GaLa4SiN in Cmcm, no. 63
functional: r²SCAN
mean Bader atomic volume of lanthanum: 25.2 Å3
mean Bader atomic volume of gallium: 39.8 Å3
mean Bader atomic volume of silicon: 40.1 Å3
mean Bader atomic volume of nitrogen: 15.0 Å3

Au2Ni3Nb in Cmmm, no. 65
functional: r²SCAN
volume-normalized absorption cross section of a small nanosphere in water (400–700 nm): 9.0 μm²/μm³
volume-normalized absorption cross section of a small nanosphere in water (700–1350 nm): 2.9 μm²/μm³